Simulation summary

NaBaIrH6 [F-43m] was studied in DFT (r2SCAN), where its powder d$_{eff}$ equals 5.18 pm/V, its largest nonlinear optical coefficient d with fundamental and second harmonic polarised in the same direction equals 7.08 pm/V, its n equals 1.864 and its Miller's delta equals 0.342 pm/V.

Within r2SCAN + spin-orbit coupling, electrons in beta-SbO2 [C2/c] is found to have a Seebeck coefficient S at T = 300 K and doping concentration 1e+18 cm⁻³ of -539 μV/K, a Seebeck coefficient S at T = 300 K and doping concentration 1e+19 cm⁻³ of -341 μV/K, a Seebeck coefficient S at T = 300 K and doping concentration 1e+20 cm⁻³ of -152 μV/K and a Seebeck coefficient S at T = 300 K and doping concentration 1e+21 cm⁻³ of -33 μV/K.

tetragonal calcium silver oxide (CaAg$_2$O$_4$) [I4$_1$/a] was studied in DFT (r2SCAN), where its ε$_s$ equals 11.5.

Within DFT (r2SCAN), a (1 1 0) slab of orthorhombic Ho-Fe-Co compound HoFeCo [Imma] is found to have a γ$_{surf}$ of 1.76 J m-2.

Within DFT (r2SCAN), tetragonal palladium silicide (Pd$_2$Si) [P4/nmm] is found to have an average Bader charge of Pd of -0.42 e and an average Bader charge of Si of 0.85 e.

monoclinic scandium bismuth arsenide (ScBi$_3$As$_4$) [Pm] was studied in r2SCAN+rVV10, where its ΔE$_f$ equals -0.32 eV/atom.

Within DFT (r2SCAN), rhombohedral Pa$_2$GeS [R$\bar{3}$m] is found to have a mean atomic volume of 22.8 Å3/atom.

tetragonal platinum gallium antimonide (Pt$_4$GaSb) [P4/mmm] was studied in DFT (r2SCAN), where its interband part of Im ε(ω) at a photon energy of 3 eV equals 9.6 and its interband part of Im ε(ω) at a photon energy of 5 eV equals 7.0.

rhombohedral GdBrCl [R3m] was studied in r2SCAN+rVV10 fit to orders, Monte Carlo, where its magnetic transition temperature from a fit to the energies of spin configurations equals 345 K.

Within DFT (r2SCAN), monoclinic indium gallium chromium sulfide (InGa$_2$CrS$_6$) [C2/c] (T = 300 K) is found to have a percentage ratio of third-order to harmonic forces under classical thermal sampling of 18, a four-phonon percentage of the total scattering rate of heat-carrying phonons of 19 and a percent of lattice heat conduction due to interband phonon tunneling of 11.

tetragonal Nd$_2$AlO$_3$N [I4mm] was studied in DFT (r2SCAN), where its ε$_s$ equals 27.4.

Li3PSe3S [Cm] was studied in hybrid DFT (HSE06), where its calculated lowest direct bandgap equals 3.112 eV.